DFT results

r2SCAN with HSE06 band edges run on Ni on InAlP2(110) (remark: this method failed a lab check: a barrier's change between two contacts on one III–V crystal; this method failed a lab check: a barrier's change between two nitrides or other such compounds on Si or Ge) finished: electron barrier height = 1.04 eV, hole barrier height = 1.19 eV
r2SCAN with HSE06 band edges run on film of BaGe on 6H-SiC(0001) (remark: this method failed its lab check) finished: electron barrier height = 0.59 eV, hole barrier height = 2.32 eV
r2SCAN with HSE06 band edges run on Cd on N-terminated diamond(001) (remark: this method failed its lab check) finished: electron barrier height = 3.27 eV, hole barrier height = 2.03 eV
r2SCAN+rVV10 with HSE06 band edges run on rhombohedral Al2O3(0001) contacted by trigonal PtSe2(0001) (remark: this method failed a lab check: a barrier's change between two metals on one substrate) finished: electron barrier height = 5.99 eV, hole barrier height = 2.21 eV
HSE06 run on S_Si at the NiSi2(001)/Si(001) interface, 1.69×10¹⁴ atoms/cm² (remark: a lone dopant may differ; an idealized interface; the same calculation in r2SCAN failed its lab check) finished: electron Schottky barrier height = 0.33 eV, Φ_Bp = 0.82 eV
r2SCAN with hybrid band edges run on a-Ta2Zr2O9/Ge7Sn insulator-semiconductor interface (remark: a learned potential made the glass; this method failed its lab check) finished: electron barrier height = 2.338 eV, hole barrier height = 3.195 eV
r2SCAN+rVV10 with HSE06 band edges run on P6/mmm YSi2(10-10) on Pnma PrScO3(101) (remark: this method failed a lab check: a barrier's change between two metals on one substrate; 4f levels left out) finished: electron barrier height = 1.85 eV, hole barrier height = 4.22 eV
r2SCAN+rVV10 with HSE06 band edges run on Na(110)/HfO2(210) (polar orthorhombic hafnia type) finished: electron barrier height = 1.43 eV
r2SCAN+rVV10 with HSE06 band edges run on P63/mmc AuSn(10-11) on F-43m InSb(100) (remark: this method failed a lab check: a barrier's change between two metals on one substrate) finished: electron barrier height = -0.0894 eV
r2SCAN+rVV10 with HSE06 band edges run on tetragonal Ba3In2O6(001) contacted by cubic YSe(100) (remark: this method failed a lab check: a barrier's change between two metals on one substrate) finished: electron barrier height = -0.64 eV, hole barrier height = 2.76 eV
r2SCAN+rVV10 with HSE06 band edges run on orthorhombic CaZrO3(010) contacted by hexagonal TaSi2(0001), coincidence cell 2 (remark: this method failed a lab check: a barrier's change between two metals on one substrate) finished: electron barrier height = 1.79 eV, hole barrier height = 3.84 eV
r2SCAN+rVV10 with HSE06 band edges run on triclinic Te3SeO8(001) contacted by tetragonal VNi3(112) (remark: this method failed a lab check: a barrier's change between two metals on one substrate) finished: electron barrier height = 1.99 eV, hole barrier height = 1.92 eV
r2SCAN+rVV10 with HSE06 band edges run on orthorhombic RuGa2(111) contacted by hexagonal TaB2(10-11), coincidence cell 2 (remark: this method failed a lab check: a barrier's change between two metals on one substrate) finished: electron barrier height = 0.888 eV, hole barrier height = -0.299 eV
r2SCAN with hybrid band edges run on a-Ta0.9Ti0.1O2.45/GaN insulator-semiconductor interface (remark: a learned potential made the glass; this method failed a lab check: barrier for electrons) finished: electron barrier height = 1.091 eV
r2SCAN with HSE06 band edges run on film of Hf2Ga on AlN(10-10) (remark: this method failed its lab check) finished: electron barrier height = 2.54 eV, hole barrier height = 3.07 eV
r2SCAN+rVV10 with HSE06 band edges run on monolayer α-In2Se3 (tetrahedral In down)/Sc(10-10) (remark: the sheet didn't stay whole; this method failed a lab check: a barrier's change between two contacts, against spectra) finished: electron barrier height = 0.398 eV, hole barrier height = 1.139 eV